Simulation summary

| formula | space group | system | theory | remark | result |
|---|---|---|---|---|---|
| MoNNb | P4/nmm, No. 129 | - | OFR2 | - | density of states within about 0.4 eV of the Fermi level 0.317 states/eV per atom |
| OSc3 | P6322, No. 182 | neutral interstitial nitrogen (N_i), simulation box of 24 atoms | DFT (LDA) | - | density of states within about 0.4 eV of the Fermi level 1.155 states/eV per atom |
| CZGeS (Cu2ZnGeS4) | Ama2, No. 40 | same cell size and shape as Cu2ZnSnS4 | v2-sregTM | - | density of states within about 0.4 eV of the Fermi level 0.333 states/eV per atom |
| ordered Sn0.5Si0.5C6 | R3m, No. 160 | - | GFN1-xTB (tight binding) | - | density of states within about 0.4 eV of the Fermi level 0.211 states/eV per atom |
| ScNi6Si6 | P6/mmm | - | DFT (LDA) | - | density of states within about 0.4 eV of the Fermi level 0.501 states/eV per atom |
| Cu3Au-type InNi3 | - | ferromagnetic (111) planes stacked antiferromagnetically | DFT (LDA) | - | density of states within about 0.4 eV of the Fermi level 1.372 states/eV per atom; largest spin moment on one atom 0.000 μB |
| Ba7Bi3O2 | I4/mmm | neutral Bi vacancy (12-fold site), 24-atom cell | DFT-HSE06 | - | density of states within about 0.4 eV of the Fermi level 0.628 states/eV per atom |
| NbSe8Ta2W | P-6m2, No. 187 | - | DFT (LDA) | - | density of states within about 0.4 eV of the Fermi level 0.550 states/eV per atom |
| CuNi2PdSc4 | R-3m, No. 166 | - | DFT-HSE06 | - | density of states within about 0.4 eV of the Fermi level 0.502 states/eV per atom |
| PdGa2 | I4/mcm | - | mBEEF | - | density of states within about 0.4 eV of the Fermi level 0.374 states/eV per atom |
| CoGaPdTi | I-4m2, No. 119 | neutral cobalt-on-palladium antisite (Co_Pd), simulation box of 32 atoms | DFT-PBEsol | doubtful: the average over energy may be far from the value at the Fermi level itself, and can even change the other way | density of states within about 0.4 eV of the Fermi level 0.527 states/eV per atom |
| NbTi2Si2C5 | P3m1 | Ge substituting for Si (site 1 of 2), 1 in 8 | DFT-PBEsol | - | density of states within about 0.4 eV of the Fermi level 0.312 states/eV per atom |
| Al4Li3Mg | P-4m2, No. 115 | neutral aluminum-on-lithium antisite (Al_Li) (next to 8 Al, 2 Li and 2 Mg), simulation box of 32 atoms | DFT-r2SCAN | doubtful | density of states within about 0.4 eV of the Fermi level 0.336 states/eV per atom |
| BaGePd3 | Imma, No. 74 | gallium at the germanium position (Ga_Ge), sublattice concentration 1/6 | DFT-PBEsol | - | density of states within about 0.4 eV of the Fermi level 0.387 states/eV per atom |
| GePb7Sn8 | P-4, No. 81 | -1.6% isotropic strain within the (110) plane | WC | - | density of states within about 0.4 eV of the Fermi level 0.191 states/eV per atom |
| ε-Al8Fe5 | - | arsenic at the aluminum position (As_Al) (12-fold site), sublattice concentration 1/16 | DFT-PBEsol | - | density of states within about 0.4 eV of the Fermi level 0.620 states/eV per atom; spin polarisation near the Fermi level -45.40 %; net spin moment of the cell 14.61 μB; largest spin moment on one atom 1.858 μB |
| GaNZr2 | P63/mmc, No. 194 | niobium at the zirconium position (Nb_Zr), sublattice concentration 1/16 | DFT-HSE06 | - | density of states within about 0.4 eV of the Fermi level 0.304 states/eV per atom |
| Mo3Nb2W4 | P-3m1, No. 164 | neutral tungsten-on-molybdenum antisite (W_Mo) (next to 8 W), simulation box of 36 atoms | SOGGA | - | density of states within about 0.4 eV of the Fermi level 0.471 states/eV per atom |
| As3Ca6O2 | I4/mmm, No. 139 | - | DFT-r2SCAN | - | density of states within about 0.4 eV of the Fermi level 0.519 states/eV per atom |
| Ti3Sn | Cmcm | - | DFT-PBEsol | - | density of states within about 0.4 eV of the Fermi level 1.139 states/eV per atom |
| FeCoSi | Pnma | Ga substituting for Si, 12.5% Ga | DFT-PBEsol | - | density of states within about 0.4 eV of the Fermi level 1.055 states/eV per atom; spin polarisation near the Fermi level -32.81 %; net spin moment of the cell 17.18 μB; largest spin moment on one atom 2.075 μB |
| CsCl-type ruthenium monoaluminide | - | molybdenum at the aluminum position (Mo_Al), sublattice concentration 1/16 | DFT (LDA) | - | density of states within about 0.4 eV of the Fermi level 0.712 states/eV per atom |
| HfZr4N5 | I4/mmm | Ti substituting for Zr (site 1 of 2), 25% Ti | BLYP | - | density of states within about 0.4 eV of the Fermi level 0.397 states/eV per atom |
| Ga4La2NiPt3 | P-4m2, No. 115 | - | DFT-r2SCAN | - | density of states within about 0.4 eV of the Fermi level 0.664 states/eV per atom |